DFT results

PET-OMat-S (machine-learned potential) run on Ru2CoCu4Al (space group R3m), Sn substituting for Al, 1 in 4 finished: ΔE_sub = 1.1 eV
r²SCAN run on Ru9Al3B8 (space group P-62m) finished: ε2^inter(3 eV) = 16, ε2^inter(5 eV) = 12